Calculations on HfNb3Co8Ru4 (Pm-3m) with rMS-RPBEl (remark: another spin order may be lower) yield a total magnetic moment of 13.29 μB/formula unit.
With r2SCAN, we obtain for MoSi2-type FeAl2 (I4/mmm) a magnetic moment of 0.00 μB/formula unit.
Calculations on Y2AlNbO7 (Cm, #8) with r2SCAN yield a M_tot of 0.00 μB per formula unit.
Calculations on KCu2F6 (I41/amd, #141) with r2SCAN yield a total spin moment of 0.00 μB per formula unit.
With r2SCAN, we obtain for Ti3Fe2Co (P4/mmm, #123) a net moment per formula unit of 1.05 μB.
With r2SCAN, we obtain for CoHf2O5 (Cmcm, #63) (remark: other calculations of this phase find no net moment) a total spin moment of 3.00 μB/formula unit.
With r2SCAN, we obtain for YPd2Al (P63/mmc, #194) a magnetic moment of 0.00 μB/formula unit.
Calculations on Dy2O2Se (P-3m1, #164) with r2SCAN (remark: 4f moments left out) yield a total magnetic moment of 0.00 μB/formula unit.
With r2SCAN, we obtain for K3Na3(NO2)Br5 (P1, #1) a net magnetic moment of 0.00 μB/formula unit.
Calculations on Bi2ScO4I (P4/mmm, #123) with r2SCAN yield a magnetic moment of 0.00 μB per formula unit.
With r²SCAN+U, we obtain for Sr2YMoO6 (C2/m, #12) a total magnetic moment of 0.00 μB per formula unit.
Calculations on Ba4Sr5Mn8TiO27 (R3m, #160) with r²SCAN+U yield a net magnetic moment of 0.00 μB per formula unit.
With HSEsol, we obtain for Ta2Fe3Mn (R-3m, #166) a total magnetic moment per formula unit of 9.01 μB.
With r2SCAN, we obtain for Ag24TcSb7O31F (P1, #1) (remark: the magnetic order is undecided) a net moment of 2.90 μB/formula unit.
With r2SCAN, we obtain for Na2PrIO6 (P21/c, #14) (remark: 4f moments left out) a total magnetic moment of 0.00 μB/formula unit.
Calculations on Be4SbO7 (F-43m, #216) with r2SCAN yield a magnetic moment of 1.00 μB per formula unit.
With r²SCAN+rVV10, we obtain for NaBaSb (P-62m, #189) a total magnetic moment per formula unit of 0.00 μB.
With r2SCAN, we obtain for WSi2B2 (Aea2, #41) a total magnetic moment of 0.00 μB/formula unit.
Calculations on Cs2Ga2As2O7 (Imm2) with r²SCAN+rVV10 yield a total magnetic moment per formula unit of 0.00 μB.
With r²SCAN+U, we obtain for Sr3Fe4O9 (Im-3) a magnetic moment of 2.50 μB/formula unit.
Calculations on Re2SiO6 (P-31m, #162) with r²SCAN+U yield a net magnetic moment of 0.00 μB per formula unit.
Calculations on Sc3VO4Br4 (Fmm2, #42) with rev-vdW-DF2+U (remark: another spin order may be lower) yield a total magnetic moment of 2.00 μB/formula unit.
With PBE+U, we obtain for K2NaVO3 (P42/mnm, #136) a total spin moment of 0.00 μB per formula unit.
Calculations on V2PtS4Se2 (C2/m, #12) with r2SCAN (remark: another spin order may be lower) yield a total spin moment per formula unit of 2.25 μB.
With r2SCAN, we obtain for MnNi2Zn2 (C2/m) a total spin moment per formula unit of 4.22 μB.
With r²SCANh, we obtain for monoclinic BaBiO3 (C2/m, #12) a total magnetic moment of 0.00 μB/formula unit.
With PBEsol, we obtain for Nb2CrN3 (I4/mmm, #139) (remark: another spin order may be lower) a net magnetic moment of 2.49 μB/formula unit.
Calculations on K2Co2Ta4O13 (C2/m) with PBE+U (remark: another spin order may be lower) yield a magnetic moment of 6.01 μB per formula unit.
With r²SCAN+rVV10, we obtain for RbBr2 (C2/m, #12) a total magnetic moment of 0.00 μB/formula unit.
With r²SCAN+rVV10, we obtain for Ta5Ge3B (P63/mcm) a total spin moment of 0.00 μB/formula unit.
With r2SCAN, we obtain for SrTc2Ge2 (Imma) a magnetic moment of 0.00 μB/formula unit.
Calculations on Ni3Pt7 (C2/m, #12) with r2SCAN yield a total magnetic moment of 4.86 μB per formula unit.